Calculations on fluorine substituting for selenium in NbK3Se4 in Pnma (8d site (0.17, 0.57, 0.95)) with r2SCAN+rVV10 with HSE06 band edges (remark: further charges may be stable) yield a trap level Et − Ev (+1/0) of 1.61 eV and a trap depth Ec − Et (+1/0) of 1.04 eV. Calculations on a neutral oxygen monovacancy in strontium pyrotantalate in Cmc21 (4a position, fractional coordinates 0, 0.15, 1.0, oxygen-rich environment) with r2SCAN yield a defect formation energy of 6.51 eV. With r2SCAN, we obtain for NaLaRhH5 in P4/nmm a theoretical band gap of 0.37 eV. With r2SCAN, we obtain for Pt8V in I4/mmm an average imaginary part of the interband relative permittivity (800–2500 nm) of 86. Calculations on SnPt6Mn in P4/mmm with r2SCAN yield a magnetization M of 0.63 μB per atom. Calculations on AlPt6Y2 in C2/m with r2SCAN yield a minimum platinum–aluminum bond distance d_min of 2.47 angstrom and a minimum yttrium–platinum bond distance d_min of 2.96 angstrom. With HSE06+BSE, we obtain for yttrium niobate in P2/c (pressurized to 7.5 GPa) an EB of the lowest-lying direct exciton of 1.051 eV and an index of refraction at 589 nm (excitons included) of 2.253. Calculations on NiGeTaO6 in P42nm with r2SCAN+U yield an absolute local spin moment on Ni including SOC of 1.10 Bohr magnetons and a net spin magnetic moment including spin–orbit interaction of 1.00 μB per formula unit. With r2SCAN+rVV10, we obtain for BiSnIn2 in Pmmn a second-order elastic constant C44 of 23.7 GPa, a second-order elastic constant C55 of 16.9 GPa and a second-order elastic constant C66 of 18.3 GPa. Calculations on C14H12N2NiO2 in P21/c with HSE06 yield a theoretical minimum direct band gap of 2.97 eV and a theoretical fundamental gap including spin–orbit effects of 2.96 eV. With optB88-vdW, we obtain for Sn4AuAg2 in C2/m a theoretical band gap of 0.00 eV. Calculations on Mg2SiO4 in P-3m1 with rev-vdW-DF2 yield a theoretical band gap of 4.82 eV. When Mg2SiO4 (forsterite, Pnma) is measured, the band gap is 8.8 eV. With r2SCAN, we obtain for a (110)-oriented gadolinium ruthenate surface in Fd-3m (top layer a half layer of O, then a half layer of GdRu, a half layer of O and GdRuO3) an electron work function of 4.19 eV. Calculations on Fr2CsK3Br6 in C2/m with HSE06 (remark: doubtful: it includes the strain energy of another functional's geometry) yield a mixing energy relative to FrKBr2 and CsKBr2 in the R-3m structure of 0.313 meV per atom. With r2SCAN with HSE06 band edges, we obtain for holmium substituting for silver in GaAgSiS4 in I-4 (remark: 4f levels left out) a trap level Et − Ev (+2/0) of 2.16 eV, a trap depth Ec − Et (+2/0) of 1.40 eV, a trap level Et − Ev (0/−2) of 3.24 eV and a trap depth Ec − Et (0/−2) of 0.32 eV. Calculations on CsTa3O12Se2 in P-3m1 (based on the r2SCAN crystal structure) with G0W0 from r2SCAN yield a theoretical band gap of 4.75 eV.